Simulation summary

hexagonal GaZr₂N in P6₃/mmc was studied in DFT (r2SCAN), where its magnetic moment per formula unit equals 0.00 μB.

tetragonal BeCuSe₂ in P4̄m2 was studied in DFT (r2SCAN), where its magnetic moment per formula unit equals 0.00 μB.

hexagonal ReTiSe₄ in P6̄m2 was studied in revPBE, where its magnetic moment per formula unit equals 0.00 μB.

monoclinic FeMoO₅P in C2/c was studied in DFT (r2SCAN), where its magnetic moment per formula unit equals 0.00 μB.

Within hybrid DFT (HSE06), tetragonal FeRh₂Hf in P4/mmm (remark: not the ground state) is found to have a magnetic moment per formula unit of 3.69 μB.

Within DFT (PBE), Ti3InO in Pm-3m is found to have a magnetic moment per formula unit of 1.62 μB.

Within r²SCAN+D4, triclinic Se₂S₁₄I₂ in P1̄ is found to have a magnetic moment per formula unit of 0.00 μB.

Heusler InHfPd₂ was studied in revPBE, where its magnetic moment per formula unit equals 0.00 μB.

Within DFT (r2SCAN), rhombohedral Co₅Se₆ in R3̄ is found to have a magnetic moment per formula unit of 0.76 μB.

tetragonal NiCuO₂ in I4₁/amd was studied in r²SCAN+U, where its magnetic moment per formula unit equals 0.00 μB.

tetragonal MoK₃O₅ in P4/nmm was studied in r²SCAN+U, where its magnetic moment per formula unit equals 0.00 μB.

trigonal Zr₈C₇As₂ in P3̄m1 was studied in DFT (r2SCAN), where its magnetic moment per formula unit equals 0.00 μB.